Task: estimate the r²SCAN + SOC result for Sr2SnSe3 in Immm.
Answer: σaa/τ at zero doping and T = 900 K 0.00025 ×10¹⁸ per Ω m s, intrinsic b-axis conductivity normalised by the relaxation time τ at 900 K 0.0099 ×10¹⁸ per Ω m s and σcc/τ at zero doping and T = 900 K 8e-05 ×10¹⁸ per Ω m s

Q: What does r²SCAN+rVV10 give for the Cu (001)/Si2N2O (110) (sinoite structure) interface (remark: this method failed its lab check)?
A: The interfacial work of separation is 1.71 J/m2, the work of adhesion Wad (at most 2γ_metal) is 1.71 J/m2 and the equilibrium contact angle is 99 degrees.

Q: What does HSE06 give for Cd3TeSe2 in Fdd2?
A: The calculated band gap is 1.44 eV.

Q: What does r²SCAN give for La2YSn7 in Cmmm?
A: The intraband plasma frequency is 3.52 eV, the rms electron group velocity at EF is 5.89 ×10⁵ m/s, the ρ0 × λ is 26.6 ×10⁻¹⁶ Ω m², the minimum plasma frequency is 1.92 eV, the maximum plasma frequency is 4.29 eV and the ρ × λ (best axis) is 18.5 ×10⁻¹⁶ Ω m².

Task: estimate the rVV10 result for HgF in I4/mmm (pressure: 4 GPa).
Answer: lowest ω_opt(Γ) (< 0 if imaginary) 44.21 1/cm

Q: What does r²SCAN give for TiCuB in Cmcm?
A: The electronic density of states near the Fermi level (within about 0.2 eV) is 0.342 states/eV per atom and the energy relative to the P-3m1 phase is -174.2 meV/atom.

Task: estimate the r²SCAN result for Li4Tm3ScSe8 in R-3m.
Answer: average volume per atom 22.0 Å³/atom

Task: estimate the r²SCAN result for the 99Ru Mössbauer spectrum of NiRu3As6P2 in P2/m.
Answer: average Mössbauer isomer shift (IS) referenced to ruthenium metal -0.37 mm/s

Q: What does r²SCAN+U give for K3NiPd3O8 in C2/m?
A: The effective mass of electrons is 2.90 m₀.

Task: estimate the r²SCAN result for Li4NpO5 in I4/m.
Answer: upper limit of the phonon spectrum 753 1/cm, average phonon frequency ⟨ω⟩ 341 1/cm, Debye temp. (from avg. phonon frequency) 654 K, widest phononic band gap 8 1/cm, vibrational energy at 0 K 63.4 meV/atom and constant-volume specific heat capacity at 298 K 0.570 J/(g K)

Q: What does r²SCAN give for MgZn2-type DyTc2?
A: The minimum Tc–Tc interatomic distance is 2.60 angstrom and the Dy–Tc nearest-neighbor distance is 3.14 angstrom.

Q: What does PBEsol + SOC give for Zr6RuTe2 in P-62m?
A: The electron–phonon mass-enhancement parameter λ is 0.57, the Σλ_ν/λ for the three lowest phonon branches (ν = 1–3) is 30 %, the SC transition temperature (Tc) is 1.8 K, the anisotropic Tc is 2.0 K, the superconducting transition temperature from the McMillan formula is 2.0 K and the Allen–Dynes Tc is 2.1 K.